DFT results

We ran r²SCAN+rVV10 on MnTeSe (P3m1) and found that its total magnetic moment per atom is 1.0 μB/atom.
We ran r2SCAN on ScFe3Co8Ga4 (R-3m) and found that its total magnetic moment per atom is 1.0 μB/atom.